Simulation summary

Within PBEsol, triclinic Be3 Cd2 Mg1 Se6 (P1) is found to have a conventional cell volume (Z = 1) of 259.4 Å³.
Within HSE06, orthorhombic Co1 La1 Si3 (Fmm2) is found to have a unit-cell volume of 329.8 Å³ and a number of formula units Z of 4.